Simulation summary

According to r2SCAN+rVV10, CuZn(110) on TaN(001) (rock salt structure) has a contact angle of 69 degrees and a spacing of 2.08 Å.